DFT results

tetragonal Cs2I4Se in I4/mmm ((001) biaxial strain, ε = +2.4%) was studied in optB88-vdW, where its min. optical phonon freq. at Γ (imag. as negative) equals 11.95 cm-1.
Within r²SCAN+rVV10, a (041) slab of orthorhombic Mg2PdSr in Cmcm is found to have a surface formation energy of 0.81 J/m^2.
Within r²SCAN shifted to the HSE06 gap, orthorhombic BaO4Te in Pbcn is found to have a direct optical absorption onset E_onset at 1 μm⁻¹ of 5.02 eV, a theoretical absorption edge offset above Eg of 0.80 eV, a direct optical absorption onset E_onset at 10 μm⁻¹ of 5.42 eV, a coefficient of direct absorption for 589 nm light of 0.00 per μm and a η_max of an ideal 0.5 μm thick solar cell (direct transitions only) of 0.0 %.
Within r²SCAN+rVV10 with HSE06 band edges, a Co2MnSi(110) contact to SiGe(110) (remark: this method failed a lab check: a barrier's change between two metals on one substrate) is found to have a φBn of 0.623 eV and a φBp of 0.385 eV.
Within hybrid DFT (HSE06), Fe3Ta2S8 in Pbam is found to have a theoretical bandgap of 0.69 eV.
A (100) slab of orthorhombic InLa3O6 in Cmc21 (outermost layer half a layer of O, subsurface La, half a layer of O and LaInO2, from the bulk band edges) was studied in DFT (r2SCAN), where its conduction band minimum below the vacuum level equals 2.42 eV.
Within DFT (r2SCAN), tetragonal Ge4O12Sr2Zr in P4/nbm is found to have a magnetic moment per atom of 0.00 Bohr magnetons per atom.
Sr2AlNbO6 in Fm-3m was studied in DFT-PBEsol (remark: without LO-TO splitting), where its highest optical phonon frequency at Γ equals 838 cm-1.
Within DFT (r2SCAN), tetragonal CoMnPt2 in P4/mmm is found to have an ε1 at 633 nm of -0.55 and an imaginary part of the dielectric constant at a wavelength of 633 nm of 31.
Within r²SCAN with spin–orbit coupling, hole transport in orthorhombic CdMg3O4 in Pmmm is found to have a thermopower at room temperature for a doping level of 1e+18 cm⁻³ of 604 uV/K, a thermopower at room temperature for a doping level of 1e+19 cm⁻³ of 406 uV/K, a thermopower at room temperature for a doping level of 1e+20 cm⁻³ of 211 uV/K and a thermopower at room temperature for a doping level of 1e+21 cm⁻³ of 58 uV/K.
Within r²SCAN+U, triclinic F5OV2 in P1 is found to have a shear elastic modulus of 42.6 GPa, a Young's modulus of 85.6 GPa, a lateral contraction ratio ν of 0.01, a density ρ of 3.53 g/cm^3, a bulk modulus of elasticity of 22.6 GPa and an elastic anisotropy index Aᵁ of 3.4.
orthorhombic BiSbSe5Sn2 in Cmc21 was studied in r²SCAN0, where its theoretical bandgap equals 1.09 eV.
cubic AuCuSi in F-43m was studied in DFT-PBEsol, where its bulk elastic modulus equals 138 GPa.
Rh3Ge2Sb in P6/mmm was studied in vdW-DF-cx, where its density ρ equals 9.35 g/cm^3, its decomposition energy (negative if stable) equals 166 meV/atom and its DOS at the Fermi level equals 0.43 per eV per atom.
single-layer tin disulfide in contact with PtTe was studied in r²SCAN+rVV10, where its unrelaxed work of adhesion equals 0.271 J/m^2, its interlayer distance equals 3.399 angstrom, its contact work function equals 4.789 eV and its shift of the vacuum level caused by the 2D overlayer equals 0.409 eV.
monoclinic IrY3Zn3 in C2/m was studied in DFT (r2SCAN), where its enthalpy of formation equals -0.52 eV per atom.
tetragonal ScZn4Zr3 in P4/mmm was studied in DFT (r2SCAN), where its 3d orbital population per Sc atom (occupied states) equals 2.2, its Sc 3d-band center vs. EF (occupied states) equals -1.45 eV, its 4d orbital population per Zr atom (occupied states) equals 3.5, its Zr 4d-band center vs. EF (occupied states) equals -1.62 eV, its 3d orbital population per Zn atom (occupied states) equals 9.9 and its Zn 3d-band center vs. EF (occupied states) equals -7.18 eV.
Within LAK, the Cl_Se defect (site 2 of 2) in tetragonal Pb8S3Se4Te in P4/mmm (1/8 substitution) (remark: doubtful) is found to have a cell spin magnetic moment of 0.065 Bohr magnetons and a largest atomic spin magnetic moment of 0.016 Bohr magnetons.
Within DFT (r2SCAN), largely disordered Ti3Tl on amorphous ZrO2 with 2 O/nm² between them (remark: a learned potential made the glass) is found to have a vacuum work function of the separated metal slab of 3.740 eV and an unrelaxed W_sep of 3.512 J/m^2.
Within DFT (r2SCAN), tetragonal Ca4In3Sn in P4/mmm is found to have a mean net atomic charge of Ca from Bader analysis of 1.31 e, a mean net atomic charge of In from Bader analysis of -1.27 e and a mean net atomic charge of Sn from Bader analysis of -1.44 e.
Within DFT (r2SCAN), Li2Cu2TiS4 in I-42m is found to have a Ti–S nearest-neighbor distance of 2.26 angstrom, a Cu–S nearest-neighbor distance of 2.34 angstrom and a Li–S nearest-neighbor distance of 2.43 angstrom.
Within DFT (r2SCAN), Ca2Pd6As3 in P-62m is found to have a reflectivity at 450 nm of 55 %, a reflectivity at 550 nm of 54 %, a reflectivity at 633 nm of 52 % and a reflectivity at 650 nm of 52 %.
Within r²SCAN+rVV10, tetragonal CdHgTe2 in P-4m2 is found to have a slope of Eg versus pressure of 63.1 meV/GPa, a theoretical band gap volume deformation potential of -2.71 eV, a theoretical hydrostatic deformation potential of the lowest direct gap (dE/d ln V) of -2.71 eV and a bulk modulus of elasticity of 43.0 GPa.
monoclinic BaClN3 in P21/m (absolute temperature 300 K) was studied in DFT (r2SCAN), where its cutoff frequency for 50% of the phonon heat transport equals 46 cm-1.
Within r²SCAN+rVV10, monoclinic S4ScU in C2/m is found to have a U–S nearest-neighbor distance of 2.56 angstrom and a Sc–S nearest-neighbor distance of 2.58 angstrom.
Within GW (G₀W₀@r²SCAN), trigonal CaO6Ru2 in P-31m is found to have a theoretical bandgap of 1.53 eV.
Within DFT (r2SCAN), the a-HfO2/largely disordered Y3Rh interface, interfacial oxygen 2 nm⁻² (remark: a learned potential made the glass; this method failed its lab check) is found to have an EWF of 3.331 eV.
monoclinic AcO6RuSr2 in P21/c was studied in DFT (r2SCAN), where its main component Vzz of the EFG tensor at Ru equals -1.42 ×10²¹ V/m², its Ru quadrupolar asymmetry parameter ηQ equals 0.99, its abs(CQ) for Ru equals 15.8 MHz and its Ru NQR frequency ν_NQR (highest line) equals 4.19 MHz.
rhombohedral Co8MgZr3 in R3m was studied in DFT (r2SCAN), where its DOS at EF equals 1.00 per eV per atom.
Ta6Nb5Au in Immm was studied in DFT (r2SCAN), where its N_5d(EF) of Ta in states/(eV·Ta atom) equals 0.88, its N_4d(EF) of Nb in states/(eV·Nb atom) equals 0.96 and its N_5d(EF) of Au in states/(eV·Au atom) equals 0.17.
Within DFT (LDA), the (10-10) surface of Zr6CN2 in P-31m (14.7 Å film) (remark: doubtful: it includes the strain energy of another functional's geometry) is found to have a surface formation energy of 2.18 J/m^2.
Within r²SCAN+rVV10, Cs2Ce2ScS6 in C2/m is found to have a theoretical VBM-to-CBM gap of the insulating spin channel of 2.34 eV.